DFT results

With DFT (LDA), we obtain for half-Heusler BiNiY a cell volume V (Z = 4) of 251.9 Å³ and a volume per atom of 20.99 Å³.
Calculations on I6Li2Tc [#162] with r2SCAN+rVV10 yield a cell volume V of 293.1 Å³, a number of formula units Z of 1 and a volume per atom of 32.57 Å³.